DFT results

GaCdSbTe in No. 160 was studied in r2SCAN, where its net magnetic moment equals 0.00 μB per formula unit.
MgSc<sub>2</sub>C in No. 166 was studied in r2SCAN, where its net magnetic moment equals 0.00 μB per formula unit.
Sb<sub>2</sub>O<sub>2</sub>ClF in No. 7 was studied in r²SCAN+rVV10, where its net magnetic moment equals 0.00 μB per formula unit.
Tl2SeO4 in Pnma was studied in HSE06, where its net magnetic moment equals 0.00 μB per formula unit.
Nb<sub>4</sub>Zr in No. 12 was studied in r2SCAN, where its net magnetic moment equals 0.00 μB per formula unit.
Within HISS, RbCrS2 in R3m (remark: another spin order may be lower) is found to have a net magnetic moment of 3.0 μB per formula unit.
Within PBEsol, Ni<sub>6</sub>Fe in No. 12 (remark: another spin order may be lower) is found to have a net magnetic moment of 6.48 μB per formula unit.
Within HSE06, thorium silicate in No. 88 is found to have a net magnetic moment of 0.00 μB per formula unit.
Within r2SCAN, MnCoSSe in No. 160 (remark: another spin order may be lower) is found to have a net magnetic moment of 1.21 μB per formula unit.
TlAgPuBr5 in C2/c was studied in r²SCAN+U, where its net magnetic moment equals 5.00 μB per formula unit.
BGGS in No. 1 was studied in r2SCAN, where its net magnetic moment equals 0.00 μB per formula unit.
Within r2SCAN, Na$_2$CoN in P$\bar{3}$m1 is found to have a net magnetic moment of 0.00 μB per formula unit.
Within HSE06, Mo<sub>2</sub>Sc<sub>2</sub>MgBa<sub>5</sub>O<sub>15</sub> in No. 71 is found to have a net magnetic moment of 0.00 μB per formula unit.
Within r2SCAN, Pb<sub>3</sub>SrO<sub>4</sub> in No. 190 is found to have a net magnetic moment of 0.00 μB per formula unit.
TiCoCl6 in R3 was studied in optB88-vdW (remark: another spin order may be lower), where its net magnetic moment equals 3.00 μB per formula unit.
MnNiSe<sub>2</sub> in No. 166 was studied in r2SCAN, where its net magnetic moment equals 3.0 μB per formula unit.
Within PBE0-1/3, MnCu<sub>4</sub>Si<sub>2</sub>S<sub>7</sub> in No. 5 (remark: other calculations of this phase find no net moment) is found to have a net magnetic moment of 5.00 μB per formula unit.
Within SCAN+rVV10, V<sub>2</sub>Ta<sub>3</sub>S<sub>8</sub> in No. 12 (remark: another spin order may be lower) is found to have a net magnetic moment of 3.10 μB per formula unit.
Within HSE06, SnZrN<sub>2</sub> in No. 10 is found to have a net magnetic moment of 0.00 μB per formula unit.
Within PBE, SnZrF<sub>6</sub> in No. 225 is found to have a net magnetic moment of 0.00 μB per formula unit.
spinel cadmium chromite in No. 227 was studied in r²SCAN+U, where its net magnetic moment equals 6.00 μB per formula unit.
Within r2SCAN, RbMgBe2F7 in R-3m is found to have a net magnetic moment of 0.00 μB per formula unit.
HgZn3S4 in Pmn21 was studied in r2SCAN, where its net magnetic moment equals 0.00 μB per formula unit.
Within r2SCAN, Eu3B2S6 in C2/c is found to have a net magnetic moment of 21.00 μB per formula unit.
Within r²SCAN+rVV10, LiGe in No. 88 is found to have a net magnetic moment of 0.00 μB per formula unit.
Within HSE06, MnRb<sub>2</sub>Cl<sub>4</sub>Br<sub>2</sub> in No. 139 (remark: another spin order may be lower) is found to have a net magnetic moment of 3.00 μB per formula unit.
Sn<sub>2</sub>CuAg<sub>2</sub>Co in No. 71 was studied in PBEsol (remark: not the ground state), where its net magnetic moment equals 0.80 μB per formula unit.
Within r2SCAN, GaZn<sub>2</sub>AgSe<sub>4</sub> in No. 111 is found to have a net magnetic moment of 0.00 μB per formula unit.
FeCo<sub>2</sub>Si in No. 225 was studied in PBEsol+SOC, where its net magnetic moment equals 5.32 μB per formula unit.
Within r2SCAN, Rh<sub>9</sub>CrMo<sub>2</sub> in No. 123 is found to have a net magnetic moment of 2.67 μB per formula unit.
Within r2SCAN, MnTi3N4 in P4/mmm is found to have a net magnetic moment of 0.00 μB per formula unit.
Pt<sub>17</sub>YO<sub>36</sub> in No. 164 was studied in optB86b-vdW, where its net magnetic moment equals 0.00 μB per formula unit.